Simulation summary

TiNbAs (space group P4/nmm), cell parameters taken from ScNbAs by r²SCAN => average nearest-neighbour interatomic distance 2.701 Å, ⟨d⟩ from the Ti site to its 5 NNs 2.765 Å
Rh4Pd, (001) film, about 14 Å thick ({110} on the underlying cubic axes), with Co for the outermost Rh by PBEsol => average nearest-neighbour interatomic distance 2.546 Å, separation of the outermost nuclei along the surface normal 11.63 Å, dNN between a substituted site and the rest of the film 2.466 Å
Au2ZnSnS4 (space group I-42m), on the lattice of Ag2ZnSnS4 by r²SCAN => average nearest-neighbour interatomic distance 2.417 Å, ⟨d⟩ from the Au site to its 4 NNs 2.522 Å
AgInTiS3 (space group Cmcm), (010) surface, 22.7 Å film by r²SCAN => average nearest-neighbour interatomic distance 2.457 Å, distance between the top and bottom atomic planes of the slab 20.73 Å, minimum atomic pair distance r_min 2.315 Å
Au5In2Sb2 (space group P-3m1), (0001) face, 13.6 Å thick film by r²SCAN => average nearest-neighbour interatomic distance 2.789 Å, distance between the top and bottom atomic planes of the slab 12.61 Å, minimum atomic pair distance r_min 2.736 Å
In4Sb3PS4 (space group Cm), cell parameters taken from In4As3PS4 by PBEsol => average nearest-neighbour interatomic distance 2.556 Å, mean first-shell distance at the Sb site 2.776 Å
LaOsSi3 (space group I4mm), (001)-plane biaxial strain: -3%, cell clamped out of plane by r²SCAN => average nearest-neighbour interatomic distance 2.490 Å, shortest Os nearest-neighbour distance 2.350 Å, distance from Os to its farthest first-shell neighbor 2.354 Å
YNiSiN, (100) slab, thickness ≈ 7 Å, indices referred to the ordered cell, Cu substituted for the outermost Ni by PBEsol => average nearest-neighbour interatomic distance 2.010 Å, separation of the outermost nuclei along the surface normal 5.748 Å, dNN between a substituted site and the rest of the film 2.265 Å
h-boron nitride, under uniaxial strain of +1.5% in the [1-100] direction, other dimensions fixed by r2SCAN+rVV10 => average nearest-neighbour interatomic distance 1.452 Å, shortest N nearest-neighbour distance 1.452 Å, distance from N to its farthest first-shell neighbor 1.462 Å
ZrVW (space group Imma), under uniaxial strain of +2.4% in the [001] direction, other dimensions fixed by r²SCAN => average nearest-neighbour interatomic distance 2.804 Å, shortest V nearest-neighbour distance 2.663 Å, distance from V to its farthest first-shell neighbor 2.676 Å
NaTlAg2Te2 (space group P-3m1), on the lattice of NaTlAu2Te2 by r²SCAN => average nearest-neighbour interatomic distance 2.961 Å, ⟨d⟩ from the Ag site to its 3 NNs 2.703 Å
Nb10Ge7 (space group P-31m), (10-10) face, 13.4 Å thick film by r²SCAN => average nearest-neighbour interatomic distance 2.629 Å, distance between the top and bottom atomic planes of the slab 12.17 Å, minimum atomic pair distance r_min 2.536 Å